1. Zr5CuBi3(21-30) (space group P6_3/mcm): r²SCAN work function φ 3.92 eV
2. Zr6Ru5Pd (space group Immm), 99Ru Mössbauer spectrum: r²SCAN average isomer shift relative to Ru metal -0.01 mm/s
3. BaZn(SO4)2 (space group P-3): r²SCAN electron DOS mass m_de 0.53 m0, electron effective density of states (Nc) at 300 K 9.6e+18 per cm³, energy distance from the lowest conduction band to the next 1.78 eV, m_h* 3.2 m0, valence band DOS mass 6.0 m0, 300 K effective density of valence-band states N_V 3.7e+20 per cm³
4. BaLaTi2N5 (space group P4/mmm), +1.5% uniaxial strain along [001]: PBEsol 589 nm reflectivity 28.61 %, refractive index at 589 nm 2.933, imaginary part of the refractive index at 589 nm 0.982, refractive index at 193 nm 2.040, imaginary part of the refractive index at 193 nm 1.228
5. CaAg3Zn8 (space group P3m1): r²SCAN interband imaginary permittivity ε″ at 0.5 eV 104, interband imaginary permittivity ε″ at 0.75 eV 90, interband imaginary permittivity ε″ at 1 eV 82, interband imaginary permittivity ε″ at 1.25 eV 46, interband imaginary permittivity ε″ at 1.5 eV 32, interband imaginary permittivity ε″ at 2 eV 24
6. NbNiB3 (space group Cmcm): r²SCAN Ni atomic magnetic moment μ(Ni) 0.14 Bohr magnetons
7. Sc6Ir7Al16(110) (space group Fm-3m), terminated by half a layer of Al, with 2 Sc beneath and, on the other side, terminated by half a layer of Al, with Sc2Ir3Al8 beneath: r²SCAN mean specific surface energy 1.82 J/m², mean tensile surface stress averaged over in-plane directions 2.1 N/m
8. Nb4Cr5MnFe2 (space group Amm2): r²SCAN Mn atomic magnetic moment μ(Mn) -2.49 Bohr magnetons
9. Y5Zn2Sn (space group I4/mcm): r²SCAN real part ε_1 of the complex permittivity for 633 nm light -4.1, dielectric loss factor ε″ at 633 nm wavelength 11
10. Hf5VSb2 (space group I4/mcm): r²SCAN calculated band gap with SOC 0.00 eV
11. ScPo(20-21) (space group P6_3/mmc): PBEsol γ_surf 0.68 J/m²
12. PdAu2F6 (space group P-1): r2SCAN+rVV10 and r2SCAN effective LO phonon energy ħω_LO 44 meV
13. MnTaO4 (space group C2/m): r2SCAN+U F_vib including zero-point energy at 50 K 70 meV atom⁻¹, F_vib including zero-point energy at 100 K 68 meV atom⁻¹, F_vib including zero-point energy at 200 K 60 meV atom⁻¹, F_vib including zero-point energy at 298 K 44 meV atom⁻¹, F_vib including zero-point energy at 600 K -41 meV atom⁻¹, F_vib including zero-point energy at 1000 K -207 meV atom⁻¹
14. BaTaSbO6 (space group P312): HLE17 median ħω of optical transitions 8.947 eV
15. La6AgSn (space group I4/mmm): r²SCAN spectral width of the hyperbolic regime 0.00 eV, mean imaginary part of the interband dielectric function from 800 to 2500 nm 55
16. Mo2Fe (space group I4/mcm): r2SCAN with spin–orbit coupling orbital moment of Fe for c-axis magnetisation 0.049 Bohr magnetons
17. SnGeSi4 (space group P3m1): r²SCAN calculated bandgap 0.30 eV
18. ZnN6 (space group P2_1/c), under biaxial strain of +2% in the (001) plane: PET-MAD-S 1.6+D3(BJ) (machine-learned potential) lowest zone-center optical phonon frequency (negative if imaginary) 25.54 1/cm
19. LiLuOS (space group P4/nmm): PBEsol C33 121.2 GPa, C44 17.42 GPa, ν_H 0.300, polycrystalline P-wave velocity 4.421 km/s, transverse elastic wave velocity in the polycrystal 2.362 km/s, Debye temperature Θ_D from the average sound velocity 320.9 K
20. La2Mo2Al2C (space group C2/m), at the lattice parameters of La2Fe2Al2C: r²SCAN mean distance to the closest neighbouring atom 2.349 angstrom, average first-shell bond length around the Mo site 1.985 angstrom
21. Er11Co4Al9 (space group Cmmm): r²SCAN bulk modulus B_0 76 GPa
22. LaHfNbO6 (space group P-31c): LDA (remark: doubtful: it includes the strain energy of another functional's geometry) heat of formation -3.57 eV atom⁻¹
23. BaAl2Si3O4N4 (space group Cmc2_1): r²SCAN powder SHG coefficient 0.74 pm/V, largest nonlinear optical coefficient d with fundamental and second harmonic polarised in the same direction 1.15 pm/V, Miller's delta 0.068 pm/V
24. ordered Ba1.5Ca0.5PCl (space group Cm): r2SCAN+rVV10 effective electron mass at 20° to the ab-plane normal 0.57 m0, m_e* perpendicular to that axis 0.47 m0
25. SrZrO3 (space group Pnma), Li on the Sr site (Li(Sr)): DD-RSH-CAM PL FWHM (300 K, electron capture, initial charge 0) 0.76 eV
26. CaVMnP2 (space group I-4m2): r²SCAN ħω_p 2.26 eV, rms band velocity at the Fermi level 2.87 ×10⁵ m/s, interconnect figure of merit ρλ 30.1 ×10⁻¹⁶ Ω m², ω_p,min 1.90 eV, maximum plasma frequency 2.42 eV, ρλ product along the best axis 26.5 ×10⁻¹⁶ Ω m²
27. FeCo2Ni (space group I-4m2): PBEsol heat of formation -0.02 eV atom⁻¹
28. V3Ni20B6 (space group Fm-3m): r²SCAN shear modulus of elasticity 107 GPa, modulus of elasticity 282 GPa, Poisson coefficient 0.32, mass density 8.31 g/cm^3, hydrostatic bulk modulus 257 GPa, universal anisotropy index A^U 0.00
29. LaNi2Al10 (space group Cmcm): r²SCAN Fermi-level density of states 0.49 per eV per atom
30. Al15TiW8O48 (space group P312): r²SCAN mass density 6.62 g/cm^3, decomposition energy (negative if stable) 51 meV atom⁻¹, cohesion energy 6.42 eV atom⁻¹, total DOS at the Fermi energy 0.18 per eV per atom
31. Zr2ZnSi (space group P21/m): r²SCAN heat of formation -0.68 eV atom⁻¹
32. YRhO3 (space group C2/c): r2SCAN shifted to the HSE06 gap calculated onset–gap separation (E_onset − E_gap) 0.05 eV, threshold energy for direct absorption of 10 per micrometer 2.86 eV, direct optical absorption coefficient α at λ = 589 nm 0.00 per μm, ideal solar cell efficiency for a 0.5 μm thick absorber with direct absorption only 9.3 %